| crystal | space group | functional | result |
|---|---|---|---|
| Sc3Co2Zn | P4/mmm | DFT-r2SCAN | convex hull distance ΔE_hull 0.0 meV atom⁻¹; cohesive energy per atom 4.19 eV/atom; Fermi-level density of states 0.46 per eV per atom; bare electronic specific heat coefficient γ 6.48 mJ/(mol K²); density 5.30 g cm⁻³ |
| monoclinic AgMnBr4 | C2/m | r2SCAN+U+rVV10 | convex hull distance ΔE_hull 25 meV atom⁻¹; Fermi-level density of states 0.51 per eV per atom; bare electronic specific heat coefficient γ 7.26 mJ/(mol K²); density 4.97 g cm⁻³ |